First-principles data

tetragonal Ba<sub>2</sub>Au<sub>3</sub>Zn<sub>4</sub>Sn [P-4m2]; r²SCAN; elastic constant (C11): 89.3 GPa; elastic constant (C12): 35.3 GPa; elastic constant (C13): 57.7 GPa; elastic constant (C33): 84.1 GPa; elastic constant (C44): 21.6 GPa; elastic constant (C66): 9.0 GPa
Cs3La(N3)6 [P-1]; r²SCAN; elastic constant (C11): 33.1 GPa; elastic constant (C12): 18.5 GPa; elastic constant (C13): 17.5 GPa; elastic constant (C22): 34.1 GPa; elastic constant (C23): 15.9 GPa; elastic constant (C33): 29.6 GPa
CaTeO3 [P21]; r²SCAN; elastic constant (C11): 29.8 GPa; elastic constant (C12): 15.4 GPa; elastic constant (C13): 15.5 GPa; elastic constant (C22): 97.3 GPa; elastic constant (C23): 17.5 GPa; elastic constant (C33): 81.4 GPa
Nb7V [I4/mmm]; r²SCAN; elastic constant (C11): 213 GPa; elastic constant (C12): 155 GPa; elastic constant (C13): 119 GPa; elastic constant (C33): 236 GPa; elastic constant (C44): 19.5 GPa; elastic constant (C66): 58.8 GPa
RbCr3S5 [C2/m]; r²SCAN; elastic constant (C46): -0.5 GPa
BaNiGa2 [R-3m]; r²SCAN; elastic constant (C11): 127 GPa; elastic constant (C12): 46.4 GPa; elastic constant (C13): 23.7 GPa; elastic constant (C33): 104 GPa; elastic constant (C44): 20.1 GPa; elastic constant (C14): 8.6 GPa
monoclinic C<sub>11</sub>H<sub>10</sub>O<sub>5</sub> [P2<sub>1</sub>]; r2SCAN+rVV10; elastic constant (C44): 5.0 GPa; elastic constant (C55): 5.8 GPa; elastic constant (C66): -0.2 GPa; elastic constant (C15): -1.2 GPa; elastic constant (C25): -0.6 GPa; elastic constant (C35): 6.2 GPa
monoclinic Ba(C<sub>2</sub>H<sub>2</sub>O<sub>4</sub>)(C<sub>2</sub>O<sub>4</sub>)·2H<sub>2</sub>O [C2/c]; r2SCAN+rVV10; elastic constant (C11): 70.9 GPa; elastic constant (C12): 31.7 GPa; elastic constant (C13): 18.7 GPa; elastic constant (C22): 61.6 GPa; elastic constant (C23): 12.2 GPa; elastic constant (C33): 55.2 GPa
Y2Co2Ga3 [C2/m]; r²SCAN; elastic constant (C44): 81.8 GPa; elastic constant (C55): 55.9 GPa; elastic constant (C66): 34.9 GPa; elastic constant (C15): -3.5 GPa; elastic constant (C25): 3.4 GPa; elastic constant (C35): 25.1 GPa
orthorhombic Zr<sub>2</sub>Fe<sub>3</sub>Ga<sub>4</sub> [Fmmm]; r²SCAN; elastic constant (C11): 239 GPa; elastic constant (C12): 98.0 GPa; elastic constant (C13): 40.0 GPa; elastic constant (C22): 231 GPa; elastic constant (C23): 72.1 GPa; elastic constant (C33): 296 GPa
PrPtF7 [P21/c]; r²SCAN; elastic constant (C11): 92.8 GPa; elastic constant (C12): 27.1 GPa; elastic constant (C13): 43.4 GPa; elastic constant (C22): 48.7 GPa; elastic constant (C23): 36.3 GPa; elastic constant (C33): 80.3 GPa
rhombohedral Sc<sub>2</sub>CuZn<sub>16</sub> [R3m]; r²SCAN; elastic constant (C11): 177 GPa; elastic constant (C12): 68.8 GPa; elastic constant (C13): 56.2 GPa; elastic constant (C33): 189 GPa; elastic constant (C44): 53.3 GPa; elastic constant (C14): -5.1 GPa
tetragonal Sr<sub>3</sub>CaZn<sub>2</sub> [P4mm]; r²SCAN; elastic constant (C11): 46.3 GPa; elastic constant (C12): 8.1 GPa; elastic constant (C13): 11.2 GPa; elastic constant (C33): 37.1 GPa; elastic constant (C44): 12.4 GPa; elastic constant (C66): 15.6 GPa
Cu2BeSnTe4 [I-4]; r2SCAN+rVV10 and r2SCAN; elastic constant (C16): 0.4 GPa
monoclinic V<sub>5</sub>Ru<sub>2</sub> [C2/m]; r²SCAN; elastic constant (C11): 409 GPa; elastic constant (C12): 147 GPa; elastic constant (C13): 166 GPa; elastic constant (C22): 434 GPa; elastic constant (C23): 158 GPa; elastic constant (C33): 418 GPa
La(H2PO2)3 [P-1]; r²SCAN; elastic constant (C11): 61.7 GPa; elastic constant (C12): 16.2 GPa; elastic constant (C13): 16.4 GPa; elastic constant (C22): 73.3 GPa; elastic constant (C23): 21.1 GPa; elastic constant (C33): 43.5 GPa
MgZn2-type HoRe<sub>2</sub>; r²SCAN; elastic constant (C11): 315 GPa; elastic constant (C12): 182 GPa; elastic constant (C13): 164 GPa; elastic constant (C33): 325 GPa; elastic constant (C44): 39.7 GPa
monoclinic Ba<sub>6</sub>SnO<sub>2</sub> [C2/m]; r2SCAN+rVV10 (remark: elastically unstable); elastic constant (C11): 32.0 GPa; elastic constant (C12): 9.1 GPa; elastic constant (C13): 6.6 GPa; elastic constant (C22): 33.9 GPa; elastic constant (C23): 2.5 GPa; elastic constant (C33): 13.2 GPa
orthorhombic Mg<sub>3</sub>ZrPt<sub>2</sub> [Pmc2<sub>1</sub>]; r²SCAN; elastic constant (C44): 19.0 GPa; elastic constant (C55): 52.3 GPa; elastic constant (C66): 29.8 GPa
rhombohedral Cs<sub>3</sub>AuS<sub>2</sub> [R-3c]; r2SCAN+rVV10; elastic constant (C11): 25.1 GPa; elastic constant (C12): 16.0 GPa; elastic constant (C13): 16.0 GPa; elastic constant (C33): 30.0 GPa; elastic constant (C44): 6.3 GPa; elastic constant (C14): 0.5 GPa
K2Ti(IO3)6 [R-3]; r²SCAN; elastic constant (C11): 66.7 GPa; elastic constant (C12): 19.5 GPa; elastic constant (C13): 7.5 GPa; elastic constant (C33): 56.8 GPa; elastic constant (C44): 21.9 GPa; elastic constant (C14): 1.7 GPa
triclinic (C<sub>6</sub>H<sub>8</sub>N<sub>2</sub>)(C<sub>6</sub>Br<sub>2</sub>F<sub>4</sub>) [P-1]; r2SCAN+rVV10; elastic constant (C44): 11.2 GPa; elastic constant (C55): 9.9 GPa; elastic constant (C66): 11.8 GPa; elastic constant (C14): 1.1 GPa; elastic constant (C15): 1.2 GPa; elastic constant (C16): 1.8 GPa
tetragonal SrFeCoP<sub>2</sub> [I-4m2]; r²SCAN; elastic constant (C11): 246 GPa; elastic constant (C12): 65.2 GPa; elastic constant (C13): 59.6 GPa; elastic constant (C33): 124 GPa; elastic constant (C44): 49.2 GPa; elastic constant (C66): 108 GPa
orthorhombic Hf<sub>3</sub>Zr<sub>2</sub>In [Cmmm]; r²SCAN; elastic constant (C11): 138 GPa; elastic constant (C12): 88.3 GPa; elastic constant (C13): 79.8 GPa; elastic constant (C22): 140 GPa; elastic constant (C23): 88.0 GPa; elastic constant (C33): 131 GPa